Simulation summary

ordered Hg0.5Cd0.5S (Pmn21), In-for-Cd substitution / DFT-HSE06 / (0/+1) thermodynamic transition level above the valence band edge 1.24 eV / donor ionization energy (0/+1) 0.00 eV
chalcopyrite In0.5Al0.5As, free carriers (electrons) / HSE06 with spin–orbit coupling / Seebeck coefficient at 900 K and a carrier concentration of 1e+18 cm⁻³ -361 uV/K / Seebeck coefficient at 900 K and a carrier concentration of 1e+19 cm⁻³ -193 uV/K / Seebeck coefficient at 900 K and a carrier concentration of 1e+20 cm⁻³ -158 uV/K
half-Heusler NiDySb, mobile holes (h⁺) / DFT-HSE06 / Seebeck coefficient at 600 K and a carrier concentration of 1e+18 cm⁻³ 254 uV/K / Seebeck coefficient at 600 K and a carrier concentration of 1e+19 cm⁻³ 329 uV/K / Seebeck coefficient at 600 K and a carrier concentration of 1e+20 cm⁻³ 157 uV/K / Seebeck coefficient at 600 K and a carrier concentration of 1e+21 cm⁻³ 47 uV/K
ordered Mg0.5Cd0.5Te (P-4m2) / r2SCAN+rVV10 / u_rms,∥c(Mg, 298 K) 0.143 Å / rms displacement of Mg perpendicular to c at 298 K 0.144 Å / u_rms,∥c(Cd, 298 K) 0.154 Å / rms displacement of Cd perpendicular to c at 298 K 0.150 Å / u_rms,∥c(Te, 298 K) 0.131 Å / rms displacement of Te perpendicular to c at 298 K 0.131 Å
thortveitite (Sc2Si2O7) (C2/m), neutral Sc vacancy, Sc-rich conditions / DFT-r2SCAN / defect formation energy (no ionic relaxation) 16.75 eV / change in total magnetization 3 μB
NbHoBa2O6 (Fm-3m), free carriers (electrons) / DFT-HSE06 / peak relaxation-time-normalized power factor at 300 K 37 ×10¹⁰ W/(m K² s) / peak relaxation-time-normalized power factor at 600 K 75 ×10¹⁰ W/(m K² s) / peak relaxation-time-normalized power factor at 900 K 110 ×10¹⁰ W/(m K² s)
Al3NiCa (Pnma) / DFT-r2SCAN / g(E_F) 0.31 per eV per atom
SrFeC2O6 (P-1) / r2SCAN+U / energy above the ground-state hull 22 meV atom⁻¹ / density ρ 3.69 g/cc
Pt2Te (P63/mmc), ε_[1-100] = +3%, uniaxial / BEEF-vdW / computed electronic band gap 0.0 eV
Ruddlesden-Popper Ba2ZrO4 (I4/mmm) / DFT-HSE06 / ε_∞ 3.94 / real part of the refractive index 1.98 / refractive index anisotropy (Δn) 0.027 / reflectance R (hν < E_g) 0.109 / electronic polarisability 14.0 Å³ per formula unit
Te0.77Ge0.23 glass / r2SCAN with HSE06's shift (remark: a learned potential made the glass) / refractive index at 1550 nm 4.476
MgAg2Zn3 (Fmmm) / DFT-r2SCAN / unscreened Drude ħω_p 7.00 eV / smallest principal Drude plasma energy ħω_p 6.19 eV / ħω of the lowest plasmon 11.02 eV / negative of the ratio of the real to the imaginary part of the permittivity at 633 nm 0.64 / solar absorptivity of the opaque material 25 % / light transmittance τ_v of a 10 nm layer 15 %
VSn2/AlAs(110) metal-semiconductor junction / r2SCAN with HSE06 band edges (remark: this method failed its lab check) / n-SBH 1.08 eV / p-SBH 0.92 eV
Sr(NO3)2 (Pa-3), (100) surface, ending in 2 O over N, O, Sr, O, N and O, from the bulk band edges / DFT-HSE06 / E_vac − E_VBM 9.6 eV
HfCsS3 (C2/c) / r2SCAN+rVV10 / volume 29 Å^3/atom
SrGeOS2 (P212121) / DFT-r2SCAN / constant-volume specific heat (Cv, 298 K) 0.441 kJ/(kg K)
NaPtNpO6 (P-31c) / DFT-r2SCAN / energy above the ground-state hull 124 meV atom⁻¹ / cohesive energy E_c 4.95 eV per atom / density ρ 7.43 g/cc / E_form (SOC) -1.877 eV per atom
Re2O7 (P212121) / DFT-HSE06 (remark: it relaxed far from the starting structure) / E_form -1.4 eV per atom [expt.: formation enthalpy = -1240.1 kJ/mol (298 K)]
Mg3Se2S (Cc) / r2SCAN+rVV10 / number of 4p electrons per selenium atom in filled states 5.4 / occupied Se 4p band centre relative to the VBM -1.23 eV / number of 3p electrons per sulfur atom in filled states 5.5 / occupied S 3p band centre relative to the VBM -1.74 eV
Ba4NaB10O18BrF2 (P21/c) / DFT-r2SCAN / electron band mass 0.84 m₀
Pmn21 Cu2CdSiS4(110) deposited on Pmc21 AlGaN2(010) [wurtzite (10-10)] / r2SCAN+rVV10 / work of separation per unit area 0.80 J m⁻² / smallest cross-interface atomic separation 1.94 Å / interfacial dipole 0.52 eV
HfGeS (P4/nmm) / DFT-r2SCAN / a-axis resistivity at 300 K 15 μΩ-cm / ρ_c(300 K) 160 μΩ-cm
LaNiCuSi2 (P4/nmm), (112) surface, ending in Ni over Si / DFT-r2SCAN / mean tensile surface stress (τ_11 + τ_22)/2 0.5 N/m
Rh4MnSr2Ge3 (P-4m2) / DFT-r2SCAN / 4d-projected local density of states at the Fermi level per eV per strontium atom 0.29 / 3d-projected local density of states at the Fermi level per eV per manganese atom 0.20 / 4d-projected local density of states at the Fermi level per eV per rhodium atom 0.36 / 4s-projected local density of states at the Fermi level per eV per germanium atom 0.052 / 4p-projected local density of states at the Fermi level per eV per germanium atom 0.34